Simulation summary

PBEsol predicts that rhombohedral AlCNb2 (space group R3m) has a cell volume V (hexagonal axes) of 171.8 Å³ and a number of formula units Z of 3.

r²SCAN predicts that cubic Laves phase Co2Lu (space group Fd-3m) has a cell volume V of 350.9 Å³, a number of atoms in the cell of 24 and a volume per atom of 14.62 Å³.